Calculations on Ge2 Mn2 Y1 [I4/mmm] with r2SCAN (remark: doubtful) yield a cell volume of 182.9 Å³ and a number of atoms in the cell of 10.
Calculations on In1 Mg1 Zr2 [I4/mmm] with HISS yield a cell volume V (8 atoms) of 174.0 Å³.
With OFR2, we obtain for Ga1 In2 Mg2 Ru1 [C2/m] a unit cell volume (Z = 2) of 229.6 Å³.
With LAK, we obtain for B2 CoGa a volume of the unit cell (2 atoms) of 23.95 Å³ and a volume per atom of 11.98 Å³.
Calculations on In1 Pt1 Si1 [Pnma] with r2SCAN yield a unit cell volume of 214.2 Å³ and a number of atoms in the cell of 12.
Calculations on Cu2 S4 Ti1 Zn1 [Pmn2$_1$] with HSE06 yield a unit cell volume (16 atoms) of 307.5 Å³.
Calculations on Co1 Mn7 [Fm$\bar{3}$m] with r2SCAN+rVV10 (remark: not the ground state; doubtful) yield a unit cell volume (Z = 4) of 329.0 Å³.
Calculations on As1 In1 Mg1 Te1 [Pmn2$_1$] with r2SCANh yield a conventional cell volume of 245.6 Å³ and a number of formula units Z of 2.